Simulation summary

Compound  Space group  Method  Result
PbFeO3  Pm-3m  r2SCAN  unit cell volume (5 atoms) 57.64 Å³
Ba4SnP  P4/mmm  LDA  unit cell volume (6 atoms) 238.8 Å³; volume per atom 39.80 Å³